Sc<sub>6</sub>Co<sub>2</sub>Ir in #71 was studied in DFT (r2SCAN), where its closest Co–Co contact distance equals 2.11 angstrom, its d<sub>NN</sub>(Sc–Co) equals 2.53 angstrom and its d<sub>NN</sub>(Sc–Ir) equals 2.71 angstrom.

a TiSi/AlGaSb<sub>2</sub>(001) Schottky junction was studied in DFT (r2SCAN), where its areal energy density of the interface equals 1.36 J m⁻².

NdB<sub>3</sub>O<sub>6</sub>(10-1) on Si(100) was studied in r²SCAN+rVV10, where its work of separation (WoS) equals 0.735 J m⁻², its shortest interatomic distance across the interface equals 1.85 angstrom and its interfacial dipole energy equals -0.683 eV.

C<sub>19</sub>H<sub>19</sub>NS in #4 was studied in r²SCAN+rVV10, where its electron effective mass along a equals 2.3 mₑ and its electron effective mass perpendicular to the ab plane equals 26 mₑ.

Within DFT (r2SCAN), MnRhIr<sub>4</sub> in #12 is found to have a single-crystal elastic constant C46 of -40.2 GPa.

Within HSE12s, CaInSeS in R3m is found to have an average volume per atom of 24.6 Å³ per atom.

Within DFT (r2SCAN), a Sr<sub>4</sub>Hf<sub>3</sub>SnO<sub>12</sub>(1-12) slab in #2 is found to have a surface formation energy of 1.43 J m⁻².

Ruddlesden-Popper Ba<sub>2</sub>SnO<sub>4</sub> was studied in DFT (r2SCAN), where its centre of the most intense infrared absorption band equals 263 1/cm, its maximum IR mode intensity equals 1505 km/mol, its total infrared intensity equals 5068 km/mol and its maximum polar LO phonon wavenumber equals 664 1/cm.

GaCr<sub>2</sub>Ti<sub>2</sub>S<sub>8</sub> in #44 was studied in DFT (r2SCAN), where its elastic shear modulus equals 40.9 GPa, its modulus of elasticity equals 103 GPa, its Poisson ratio equals 0.26, its mass per unit volume equals 3.56 g/cc, its bulk modulus B equals 70.1 GPa and its universal anisotropy factor A<sub>U</sub> equals 0.19.

Within r²SCAN+rVV10 shifted to the HSE06 gap, KPmIn2I6 in R3 is found to have a RI (long-wavelength limit) of 2.13, an electronic part of the relative permittivity (ε<sub>el</sub>) of 4.55, a refractive index at 589 nm of 2.28, a long-wavelength refractive-index anisotropy of 0.056, a birefringence Δn at 589 nm of 0.087 and an Abbe number of 9.3.

Ca<sub>2</sub>WO<sub>5</sub> in #5 was studied in DFT (r2SCAN), where its atomisation energy per atom including spin-orbit effects equals 6.16 eV atom⁻¹.

Within DFT (r2SCAN), Li<sub>4</sub>MoO<sub>5</sub> in #2 (at 300 K) is found to have a phonon frequency at 50% of cumulative κ<sub>lat</sub> (grain size 100 nm) of 84 1/cm and a phonon frequency at 90% of cumulative κ<sub>lat</sub> (grain size 100 nm) of 377 1/cm.

Li2Nb4O11 in C2/m was studied in hybrid DFT (HSE06), where its theoretical monolayer band gap equals 4.12 eV.

Within r²SCAN with spin–orbit coupling, Zr<sub>3</sub>V<sub>2</sub>Ge<sub>3</sub> in #193 is found to have a magnetic anisotropy energy density of -0.72 MJ/m³ and an E<sub>MCA</sub> of -0.31 meV per magnetic atom.

Within SevenNet-0 (machine-learned potential), AgSn4 in Ccce is found to have a ΔH<sub>f</sub> of 0.00 eV atom⁻¹.

Within r²SCAN+U, MnSc<sub>2</sub>O<sub>4</sub> in #227 is found to have a largest atomic magnetic moment of 4.12 Bohr magnetons, a net magnetization of 0.00 T and a lowest energy among non-FM spin configurations, referenced to FM of -6 meV per magnetic atom.

Within DFT (r2SCAN), GdPdSn in Pnma is found to have an electric field gradient V<sub>zz</sub> at Gd of 2.21 ×10²¹ V/m², an EFG asymmetry parameter η at the Gd site of 0.82, a magnitude of the Gd quadrupole coupling constant of 67.9 MHz, a highest nuclear quadrupole resonance frequency of gadolinium of 37.6 MHz, an electric field gradient V<sub>zz</sub> at Pd of 4.62 ×10²¹ V/m² and an EFG asymmetry parameter η at the Pd site of 0.39.

Within hybrid DFT (HSE06), NaTlNiCl<sub>6</sub> in #163 is found to have a theoretical band gap of 3.51 eV.

Within r²SCAN+rVV10, a LiZnIn<sub>3</sub>Bi<sub>4</sub>(100) slab in #215 is found to have a surface formation energy of 0.52 J m⁻².

RbFeRu<sub>2</sub>O<sub>8</sub> in #12 was studied in DFT (r2SCAN), where its critical temperature for antiferromagnetic order equals 388 K, its T<sub>MF</sub> equals 771 K, its Curie–Weiss temperature equals -346 K and its spin wave (SW) bandwidth W<sub>SW</sub> equals 192 meV.

Within DFT (r2SCAN), Ba<sub>8</sub>RhPt<sub>2</sub>Au in #10 is found to have an average Bader volume per Ba atom of 41.7 Å^3, an average Bader volume per Rh atom of 47.8 Å^3, an average Bader volume per Pt atom of 48.3 Å^3 and an average Bader volume per Au atom of 52.1 Å^3.

Within r²SCAN+rVV10, Y<sub>2</sub>CuScTe<sub>5</sub> in #36 is found to have a splitting of the top two valence bands of 0.31 eV.

Within r²SCAN+rVV10, C<sub>18</sub>H<sub>8</sub>F<sub>6</sub>N<sub>2</sub> in #14 is found to have a distance to the convex hull of 329 meV atom⁻¹, an E<sub>coh</sub> of 5.40 eV atom⁻¹ and a mass per unit volume of 1.72 g/cc.

Within DFT (r2SCAN), cubic InCu₂Nd in Fm3̄m is found to have a reflection dip wavelength λ<sub>dip</sub> of 390 nm and a R at the reflectance dip of 43 %.